DFT results

Within DD-r2SCANH, AlBN$_{2}$ [#156] (pressurized to 2.5 GPa) is found to have a calculated band gap E$_{g}$ of 6.36 eV.
Within PBEsol, Sc3CrN [Pm-3m] (remark: not the ground state) is found to have a calculated band gap E$_{g}$ of 0.00 eV.
Measurements on BN (h-BN, P63/mmc) find a band gap of 6.1 eV. Within GW (G0W0@r2SCAN), BN [#160] is found to have a calculated band gap E$_{g}$ of 7.81 eV.
Within DD-RSH-CAM, AsH4Br [P4/nmm] is found to have a calculated band gap E$_{g}$ of 6.03 eV.
Within r2SCAN, AgZn$_{5}$C$_{3}$ [#7] is found to have a calculated band gap E$_{g}$ of 0.00 eV.
Within PBEsol, Cd3InTa2Pd18 [I4mm] is found to have a calculated band gap E$_{g}$ of 0.00 eV.
Experiment gives unstrained Mo2GaC (MAX phase, P63/mmc) a band gap of 0 eV (a metal, no gap). Mo$_{2}$GaC MAX phase [#194] (+1% equibiaxial strain in (0001)) was studied in HSE06, where its calculated band gap E$_{g}$ equals 0.00 eV.
ordered In$_{0.5}$Al$_{0.5}$BSb$_{2}$ [#121] was studied in LDA, where its calculated band gap E$_{g}$ equals 0.00 eV.